Computed values

crystal, symmetry, case, theory, remark, result
In(TeO3)F, P21/c, holes, r2SCAN+SOC, -, Seebeck coefficient S at T = 600 K and doping concentration 1e+18 cm⁻³ 772 uV/K; Seebeck coefficient S at T = 600 K and doping concentration 1e+19 cm⁻³ 574 uV/K; Seebeck coefficient S at T = 600 K and doping concentration 1e+20 cm⁻³ 376 uV/K; Seebeck coefficient S at T = 600 K and doping concentration 1e+21 cm⁻³ 188 uV/K
Sr2Sb2O2Te3, C2/m, -, r2SCAN+rVV10, -, "∂E_g/∂p -98.4 meV/GPa; calculated volume deformation potential of the band gap a_V 3.58 eV; calculated direct band gap deformation potential ∂E_g,dir/∂ln V 1.45 eV; hydrostatic bulk modulus 36.4 GPa"
Rb3Tl3PtO8, R-3m, -, r2SCAN shifted to the HSE06 gap, -, n_⊥c (λ = 589 nm) 2.44; refractive index n_c at 589 nm 2.06
monoclinic ZrO2, P21/c, C on O's site next to Nb on Zr's site, DFT (r2SCAN), the host may rearrange around C_O–Nb_Zr(+5); C_O–Nb_Zr(+5) may not be converged; the host may rearrange around C_O(+4), E_bind (positive means attraction) for (C_O–Nb_Zr)^{•••••} formed from C_O^{••••} + Nb_Zr^{•} -0.46 eV
HfZr2Ti3N6, C2/m, -, r2SCAN+rVV10, -, average volume per atom 10.7 Å^3/atom
alpha-Na2Si2O5, -, evaluated at temperature T = 300 K, DFT (r2SCAN), -, wavenumber below which vibrational modes carry 90% of the heat current 481 cm⁻¹
BaRhGe, P21/c, -, DFT (r2SCAN), -, CIELAB lightness 71; CIELAB red-green coordinate a* 3; yellowness (b*) -1; chroma C* 3
Ag2Au3Zn6, Cmmm, -, DFT (r2SCAN), -, plasma frequency ω_p 6.75 eV; r.m.s. Fermi speed 10.8 ×10⁵ m/s; λ × ρ_0 12.4 ×10⁻¹⁶ Ω m²; lowest free-carrier plasma energy 6.36 eV; largest intraband plasma frequency 6.99 eV; resistivity scaling figure of merit ρλ for the best axis 12.2 ×10⁻¹⁶ Ω m²
I4/mcm Pt3Ge(101) on Fm-3m RbF(100), -, -, r2SCAN+rVV10 with HSE06 band edges, this method failed a lab check: a barrier's change between two metals on one substrate, Schottky barrier height for electrons 2.97 eV; Schottky barrier height for holes 4.77 eV
AgCrHfS4, Imma, evaluated at temperature T = 300 K, DFT (r2SCAN), -, "lattice thermal conductivity along the a axis 3.7 W/mK; κ_L,b 3.4 W/mK; lattice thermal conductivity along the c axis 2.4 W/mK"
Fe7Co4Ga(113) slab, P4/mmm, -, DFT (r2SCAN), -, work function 4.84 eV
GdAuSn, P63mc, -, DFT (r2SCAN), -, ΔE_f -0.88 eV/atom
Cs2CuF4, Cmce, -, DFT (r2SCAN), -, square root of the per-axis mean-square displacement (MSD) of Cs at 298 K 0.133 angstrom; square root of the per-axis mean-square displacement (MSD) of Cu at 298 K 0.120 angstrom; square root of the per-axis mean-square displacement (MSD) of F at 298 K 0.142 angstrom
SrEu(CN2)Br2, Cm, -, DFT (r2SCAN), -, average net Bader charge per Sr atom 1.61 e; average net Bader charge per Eu atom 1.58 e; average net Bader charge per C atom 1.71 e; average net Bader charge per N atom -1.66 e; average net Bader charge per Br atom -0.79 e
"cubic ZrMo2(111) on top of orthorhombic In4Te3(010), coincidence cell 2", -, -, r2SCAN+rVV10, -, minimum distance across the interface d_min 2.67 angstrom; interface dipole -0.495 eV
InGeS3, P-31m, -, r2SCAN+SOC, -, "S (undoped, τ ∝ 1/DOS, 900 K) -789 uV/K"
KSrF3, Pnma, -, hybrid DFT (HSE06), -, calculated bandgap energy 8.47 eV
Ba3Al2Sb4, Pnnm, -, hybrid DFT (HSE06), -, net magnetic moment μ 0.00 μB/atom
Fe5CoNi6, Cmmm, -, PET-OMat-S (machine-learned potential), without LO-TO splitting, highest-frequency Γ mode without LO–TO splitting 281 cm⁻¹
VS2, P63mc, -, r2SCAN+rVV10, -, d ln μ/d ln V of the magnetic moment μ 0.56; hydrostatic bulk modulus 35.7 GPa
TaRh2Ir8, C2/m, -, DFT (r2SCAN), -, per-atom electron population of the occupied Ta(5d) states 3.9; occupied Ta 5d band center relative to the Fermi level -3.84 eV; per-atom electron population of the occupied Rh(4d) states 8.2; occupied Rh 4d band center relative to the Fermi level -3.19 eV; per-atom electron population of the occupied Ir(5d) states 7.8; occupied Ir 5d band center relative to the Fermi level -3.70 eV
HgIn4P4S, R3m, -, r2SCAN+rVV10, -, calculated smallest direct gap 0.77 eV
In2P3N5, I-4m2, pressurized to 2 GPa, DFT-PBEsol, -, average volume per atom 12.2 Å^3/atom
VSe2, P63/mmc, -, r2SCAN+rVV10, -, interlayer slip barrier per unit area 1.96 meV Å⁻²; barrier height for layer gliding (at the higher-barrier gap where there are two) 1.96 meV Å⁻²
H-terminated diamond(111)–Ti5Si3 interface, -, -, DFT (r2SCAN), -, interface energy E_int 0.85 J/m^2
MgZnGeSiP4, I-4, -, hybrid DFT (HSE06), -, calculated bandgap energy 2.09 eV
V3Mo2Pd, P4/mmm, -, DFT (r2SCAN), -, average net Bader charge per V atom 0.78 e; average net Bader charge per Mo atom -0.62 e; average net Bader charge per Pd atom -1.10 e
Rb2BiUTe4, P2/m, -, r2SCAN+rVV10, -, valence-band separation E_v1 − E_v2 within the VBM spin channel 0.01 eV
C10H4Br4N2, Cc, pressurized to 4 GPa, r2SCAN+D3(BJ)-ATM, -, m_e* 2.26 m₀
doubly ordered perovskite NaHoNiWO6, -, -, r2SCAN+U, -, m_e* 11.00 m₀
ZnTiN2, I-42d, -, DFT (r2SCAN), -, modulus of rigidity 63.2 GPa; Young's modulus of elasticity 169 GPa; Poisson's ratio 0.34; density ρ 4.91 g/cm³; hydrostatic bulk modulus 172 GPa; A^U 0.69
ZrH2Se, R3m, -, DFT (r2SCAN), -, formation energy relative to the convex hull 0.0 meV per atom; atomisation energy per atom 4.14 eV/atom; density ρ 5.78 g/cm³